Task: estimate the r2SCAN+rVV10 result for AlBi₂S₄Cl (C2/m, monoclinic).
Answer: electron mass parallel to the b-axis 0.25 m₀, me* (12° from [10−1]) 0.41 m₀ and me* (7° from [101]) 0.68 m₀

Task: estimate the r2SCAN+rVV10 result for AlCsP₂Se₇ (C2, monoclinic).
Answer: electron eff. mass (15° off the (100) normal) 0.30 m₀, electron mass parallel to the b-axis 0.84 m₀ and electron effective mass in a direction tilted 15 degrees from the c axis 3.3 m₀

Q: What does r2SCAN+rVV10 give for Pb2ReF8 (P-1)?
A: The me* (23° from [111]) is 11 m₀ and the me* (3° from [10−1]) is 24 m₀.

Q: What does r2SCAN+U+rVV10 give for AuFeBrCl₃ (P1, triclinic)?
A: The me* at 7° from a is 7.5 m₀ and the conduction-band effective mass 19° off the ac-plane normal is 25 m₀.

Q: What does r2SCAN+rVV10 give for C₁₆H₁₁N₃ (P-1, triclinic)?
A: The me* (3° from [111]) is 3.7 m₀, the me* (14° from [10−1]) is 9.0 m₀ and the me* (18° from [1−10]) is 15 m₀.

Task: estimate the r2SCAN result for Tc₂RbCs₃O₈ (C2/m, monoclinic).
Answer: electron mass parallel to the b-axis 3.1 m₀, me* at 9° from a 3.2 m₀ and me* at 9° from the ab-plane normal 4.7 m₀

Task: estimate the r2SCAN+U result for ULiKBr₆ (P-31c, trigonal).
Answer: ab-plane effective electron mass 19 m₀

Q: What does r2SCAN give for thortveitite-type Ca2As2O7 (C2/m)?
A: The me* at 32° from a is 0.42 m₀, the me* at 32° from the ab-plane normal is 0.61 m₀ and the electron mass parallel to the b-axis is 0.62 m₀.

Q: What does r2SCAN+U give for CuFe₂Ti₃P₆O₂₄ (P1, triclinic)?
A: The me* (11° from [011]) is 14 m₀ and the me* (15° from [110]) is 33 m₀.

Task: estimate the r2SCAN+rVV10 result for β-CsSb (P2₁/c, monoclinic).
Answer: electron mass parallel to the b-axis 0.26 m₀, electron effective mass in a direction tilted 2 degrees from the c axis 0.95 m₀ and electron eff. mass (2° off the (100) normal) 26 m₀

Task: estimate the r2SCAN result for Bi₂Ca₂O₂S₃ (C2/m, monoclinic).
Answer: electron mass parallel to the b-axis 0.18 m₀, electron eff. mass (9° off the (100) normal) 1.2 m₀ and electron effective mass in a direction tilted 9 degrees from the c axis 5.8 m₀

Task: estimate the r2SCAN result for Mn₃Pr₂Sb₄S₁₂ (P-1, triclinic).
Answer: me* at 10° from a 0.45 m₀, conduction-band effective mass 14° off the ac-plane normal 0.68 m₀ and me* at 6° from the ab-plane normal 1.0 m₀

Q: What does r2SCAN give for MoSc₂Sr₃O₉ (C2/m, monoclinic)?
A: The electron effective mass in a direction tilted 9 degrees from the c axis is 1.4 m₀, the electron mass parallel to the b-axis is 2.2 m₀ and the electron eff. mass (9° off the (100) normal) is 4.5 m₀.

Q: What does r2SCAN give for TlCuPu2S4 (Cmcm)?
A: The electron effective mass along [100] is 1.7 m₀, the electron effective mass along the c axis is 29 m₀ and the electron mass parallel to the b-axis is 40 m₀.

Q: What does r2SCAN+rVV10 give for Rb2CuCl3F (Amm2)?
A: The electron mass parallel to the b-axis is 3.9 m₀ and the electron effective mass along the c axis is 29 m₀.

Task: estimate the r2SCAN+rVV10 result for Y₂HoK₃Se₆ (C2/m, monoclinic).
Answer: electron effective mass along [100] 0.47 m₀, electron mass parallel to the b-axis 0.47 m₀ and me* (⊥ ab) 0.73 m₀

Q: What does r2SCAN+rVV10 give for Al₂InCsCl₈ (R-3, rhombohedral)?
A: The ab-plane effective electron mass is 0.67 m₀ and the electron effective mass along the c axis is 0.95 m₀.

Q: What does r2SCAN give for Na2Mo2O7 (Cmce)?
A: The electron effective mass along [100] is 0.76 m₀.

Task: estimate the r2SCAN+rVV10 result for C₁₁H₁₆BrClNOPt (P-1, triclinic).
Answer: electron effective mass at 3° from the b axis 1.6 m₀, electron effective mass in a direction tilted 20 degrees from the c axis 20 m₀ and electron eff. mass (16° off the (100) normal) 27 m₀

Q: What does r2SCAN+U give for InTaVO6 (C2/c)?
A: The me* at 2° from a is 1.5 m₀, the electron mass parallel to the b-axis is 3.7 m₀ and the me* at 2° from the ab-plane normal is 5.4 m₀.

Task: estimate the r2SCAN+rVV10 result for ScMnCsSe₃ (Cmcm, orthorhombic).
Answer: electron effective mass along the c axis 0.71 m₀ and electron effective mass along [100] 1.5 m₀

Q: What does r2SCAN give for Cr₃Tl₂O₁₂ (Pbcn, orthorhombic)?
A: The electron effective mass along the c axis is 1.8 m₀, the electron mass parallel to the b-axis is 1.9 m₀ and the electron effective mass along [100] is 49 m₀.

Task: estimate the r2SCAN result for HgNaK₂F₆ (P2₁/c, monoclinic).
Answer: electron effective mass in a direction tilted 16 degrees from the c axis 6.6 m₀, electron mass parallel to the b-axis 11 m₀ and electron eff. mass (16° off the (100) normal) 12 m₀

Task: estimate the r2SCAN+rVV10 result for HfCs₂I₅Cl (I4mm, tetragonal).
Answer: ab-plane effective electron mass 0.79 m₀

Q: What does r2SCAN+rVV10 give for C8H10K2O10 (P21/c)?
A: The me* (9° from [10−1]) is 5.8 m₀ and the me* (6° from [101]) is 8.5 m₀.

Q: What does r2SCAN give for Pt₂MgNa₂O₆ (C2/m, monoclinic)?
A: The me* (15° from [10−1]) is 1.5 m₀, the electron mass parallel to the b-axis is 1.5 m₀ and the me* (11° from [101]) is 3.6 m₀.

Q: What does r2SCAN give for GaNiNd₃S₇ (P6₃, hexagonal)?
A: The ab-plane effective electron mass is 6.1 m₀ and the electron effective mass along the c axis is 3.8 m₀.

Task: estimate the r2SCAN+U result for CrFeMgO₄ (P4₁22, tetragonal).
Answer: ab-plane effective electron mass 12 m₀ and electron effective mass along the c axis 16 m₀

Q: What does r2SCAN+U give for PdNiLiO₄ (Imma, orthorhombic)?
A: The electron effective mass along [100] is 1.5 m₀, the electron mass parallel to the b-axis is 3.6 m₀ and the electron effective mass along the c axis is 6.9 m₀.

Q: What does r2SCAN give for PaCr₂LiO₈ (I-4m2, tetragonal)?
A: The electron effective mass along the c axis is 1.1 m₀.

Q: What does r2SCAN give for AgNa₅F₆ (C2/m, monoclinic)?
A: The electron mass parallel to the b-axis is 0.61 m₀ and the effective electron mass m*e (⊥ to that direction) is 0.62 m₀.

Task: estimate the r2SCAN+rVV10 result for C4H10DyN3O12 (P-1).
Answer: me* (19° from [11−1]) 20 m₀